DFT results

r²SCAN gives lithium hexafluoroantimonate (R-3, No. 148) an elastic constant (C15) of -0.1 GPa.
r²SCAN gives HfZrIn2 (P4/mmm, No. 123) an elastic constant (C11) of 152 GPa, an elastic constant (C12) of 84.8 GPa, an elastic constant (C13) of 75.5 GPa, an elastic constant (C33) of 155 GPa, an elastic constant (C44) of 84.5 GPa and an elastic constant (C66) of 62.4 GPa.
r²SCAN gives CuVTe2 (P21/m, No. 11) an elastic constant (C44) of 35.5 GPa, an elastic constant (C55) of 35.4 GPa, an elastic constant (C66) of 33.2 GPa, an elastic constant (C15) of 10.3 GPa, an elastic constant (C25) of 2.1 GPa and an elastic constant (C35) of 5.4 GPa.
r²SCAN predicts that CoRh2Se4 (C2/m, No. 12) has an elastic constant (C44) of 69.0 GPa, an elastic constant (C55) of 48.9 GPa, an elastic constant (C66) of 26.2 GPa, an elastic constant (C15) of -17.4 GPa, an elastic constant (C25) of 7.3 GPa and an elastic constant (C35) of -5.3 GPa.
r²SCAN gives Pt6SnSb (P4/mmm, No. 123) an elastic constant (C11) of 269 GPa, an elastic constant (C12) of 183 GPa, an elastic constant (C13) of 186 GPa, an elastic constant (C33) of 268 GPa, an elastic constant (C44) of 47.2 GPa and an elastic constant (C66) of 44.7 GPa.
r²SCAN gives VAl (Cmmm, No. 65) an elastic constant (C44) of 57.5 GPa, an elastic constant (C55) of 164 GPa and an elastic constant (C66) of 127 GPa.
r²SCAN gives Sr2MgF6 (I4/mmm, No. 139) an elastic constant (C11) of 162 GPa, an elastic constant (C12) of 25.2 GPa, an elastic constant (C13) of 48.4 GPa, an elastic constant (C33) of 92.7 GPa, an elastic constant (C44) of 27.2 GPa and an elastic constant (C66) of 30.5 GPa.
r²SCAN predicts that Pd5Cu4Au (P4/mmm) has an elastic constant (C11) of 191 GPa, an elastic constant (C12) of 159 GPa, an elastic constant (C13) of 163 GPa, an elastic constant (C33) of 192 GPa, an elastic constant (C44) of 96.3 GPa and an elastic constant (C66) of 83.5 GPa.
r²SCAN predicts that La2CuGe2 (C2/m, No. 12) has an elastic constant (C46) of -6.7 GPa.
r2SCAN+rVV10 predicts that CuInSiSe4 (I-4, No. 82) has an elastic constant (C16) of -1.3 GPa.
r²SCAN predicts that barium orthogermanate (P21/c, No. 14) has an elastic constant (C46) of -3.3 GPa.
r²SCAN gives elpasolite Cs2KBiF6 an elastic constant (C11) of 70.9 GPa, an elastic constant (C12) of 13.5 GPa and an elastic constant (C44) of 9.6 GPa.
r2SCAN+rVV10 gives PtI2Cl2 (Cmmm, No. 65) an elastic constant (C11) of 48.9 GPa, an elastic constant (C12) of 13.1 GPa, an elastic constant (C13) of 10.6 GPa, an elastic constant (C22) of 32.2 GPa, an elastic constant (C23) of 25.3 GPa and an elastic constant (C33) of 84.9 GPa.
r2SCAN+rVV10 predicts that C17H9Cl2NO3Pb (P-1, No. 2) has an elastic constant (C11) of 15.5 GPa, an elastic constant (C12) of 10.6 GPa, an elastic constant (C13) of 8.8 GPa, an elastic constant (C22) of 23.0 GPa, an elastic constant (C23) of 20.8 GPa and an elastic constant (C33) of 31.5 GPa.
r²SCAN gives SrRhAl2 (Cmcm, No. 63) an elastic constant (C44) of 29.5 GPa, an elastic constant (C55) of 60.0 GPa and an elastic constant (C66) of 23.5 GPa.
r²SCAN predicts that LaRh2Si2N (I4/mmm, No. 139) has an elastic constant (C11) of 253 GPa, an elastic constant (C12) of 142 GPa, an elastic constant (C13) of 118 GPa, an elastic constant (C33) of 346 GPa, an elastic constant (C44) of 72.4 GPa and an elastic constant (C66) of 115 GPa.
r²SCAN predicts that Ba3Al2Ge4 (C2/m, No. 12) has an elastic constant (C44) of 30.6 GPa, an elastic constant (C55) of 29.3 GPa, an elastic constant (C66) of 43.3 GPa, an elastic constant (C15) of 4.0 GPa, an elastic constant (C25) of -1.6 GPa and an elastic constant (C35) of 1.7 GPa.
r²SCAN gives Mg2Pd (Fd-3m, No. 227) an elastic constant (C11) of 117 GPa, an elastic constant (C12) of 53.5 GPa and an elastic constant (C44) of 31.6 GPa.
r²SCAN predicts that MgNbRuIn (F-43m, No. 216) has an elastic constant (C11) of 190 GPa, an elastic constant (C12) of 134 GPa and an elastic constant (C44) of 73.7 GPa.
r²SCAN gives Nd3TaO7 (C2221) an elastic constant (C11) of 162 GPa, an elastic constant (C12) of 82.5 GPa, an elastic constant (C13) of 99.1 GPa, an elastic constant (C22) of 262 GPa, an elastic constant (C23) of 116 GPa and an elastic constant (C33) of 299 GPa.
r2SCAN+rVV10 gives V2Se (P4/nmm, No. 129) an elastic constant (C11) of 269 GPa, an elastic constant (C12) of 65.1 GPa, an elastic constant (C13) of 18.8 GPa, an elastic constant (C33) of 77.2 GPa, an elastic constant (C44) of 17.1 GPa and an elastic constant (C66) of 104 GPa.
r²SCAN gives Sc2Ti4Al3C3 (C2/c, No. 15) an elastic constant (C44) of 86.1 GPa, an elastic constant (C55) of 85.8 GPa, an elastic constant (C66) of 110 GPa, an elastic constant (C15) of 0.9 GPa, an elastic constant (C25) of 2.5 GPa and an elastic constant (C35) of -0.9 GPa.
r²SCAN predicts that Ir2TaAl (P4/mmm, No. 123) has an elastic constant (C11) of 493 GPa, an elastic constant (C12) of 147 GPa, an elastic constant (C13) of 188 GPa, an elastic constant (C33) of 443 GPa, an elastic constant (C44) of 163 GPa and an elastic constant (C66) of 112 GPa.
r²SCAN gives Cs2NaTlF6 (Fm-3m, No. 225) an elastic constant (C11) of 68.3 GPa, an elastic constant (C12) of 25.0 GPa and an elastic constant (C44) of 20.7 GPa.
r²SCAN predicts that Ba2ZnSc(BO3)3 (P-1) has an elastic constant (C44) of 39.0 GPa, an elastic constant (C55) of 34.9 GPa, an elastic constant (C66) of 42.8 GPa, an elastic constant (C14) of 7.9 GPa, an elastic constant (C15) of 1.5 GPa and an elastic constant (C16) of 13.9 GPa.
r²SCAN predicts that Pd5Ge2 (C2/c, No. 15) has an elastic constant (C46) of 21.7 GPa.
r²SCAN predicts that Sc3ZrSn (P21/m, No. 11) has an elastic constant (C46) of 6.4 GPa.
r2SCAN+rVV10 predicts that Ba3AgO (C2/m, No. 12) has an elastic constant (C46) of 0.9 GPa.
r²SCAN predicts that Ca3MgO4 (Cmmm, No. 65) has an elastic constant (C44) of 88.0 GPa, an elastic constant (C55) of 77.1 GPa and an elastic constant (C66) of 88.9 GPa.
r2SCAN+rVV10 predicts that potassium triselenide (Cmc21, No. 36) has an elastic constant (C44) of 10.9 GPa, an elastic constant (C55) of 15.2 GPa and an elastic constant (C66) of 11.8 GPa.
r²SCAN predicts that V8Mo3 (C2/m, No. 12) has an elastic constant (C46) of -37.5 GPa.
r2SCAN+U and HSE06 predicts that MgMn5O8 (I-4m2, No. 119) has an elastic constant (C11) of 287 GPa, an elastic constant (C12) of 79.1 GPa, an elastic constant (C13) of 105 GPa, an elastic constant (C33) of 170 GPa, an elastic constant (C44) of 60.7 GPa and an elastic constant (C66) of 26.4 GPa.